Simulation summary

We ran r2SCAN+rVV10 on PtIrI6Br (P312) and found that its volume is 36.2 Å³ per atom.
We ran HSE06 on Pd₄Cd₃ (R3̄, no. 148) and found that its volume is 16.8 Å³ per atom.